Computed values

With DFT-r2SCAN, we obtain for Pd<sub>3</sub>H<sub>4</sub> [Pm-3m] a D<sub>calc</sub> of 8.77 g/cm3, an energy relative to competing phases of 62 meV per atom, a cohesive energy per atom of 3.12 eV/atom and a DOS at E<sub>F</sub> of 0.12 per eV per atom.
Calculations on AlFe<sub>2</sub> [P-3m1] with DFT-r2SCAN yield a largest atom-resolved magnetic moment of 2.55 μ_B, a saturation magnetisation μ_0M_s of 1.51 T, an absolute spin polarisation at the Fermi level of 16 % and an energy of the lowest non-ferromagnetic order relative to the ferromagnetic state of 111 meV per magnetic atom.